Computed values

Li4Fe3GaO8 (R-3m, no. 166) by r²SCAN+U -> ⟨μ_spin(Fe)⟩ including induced moments 5 μ_B
VAlB4 (P6/mmm, no. 191) by r2SCAN (remark: The state that began with all its spins parallel has lost its moments, and lies 20 meV per spin above this order in r2SCAN, which is far less than parallel spins do in the model. So its spins don't follow the model, and none of these values can be relied on) -> ⟨μ_spin(V)⟩ including induced moments 0.60 μ_B
Bi2CoSnO6 (P21/c) by r²SCAN+U -> ⟨μ_spin(Co)⟩ including induced moments 3 μ_B
EuSbO2I (Cmcm, no. 63) by r²SCAN+U -> ⟨μ_spin(Eu)⟩ including induced moments 6.98 μ_B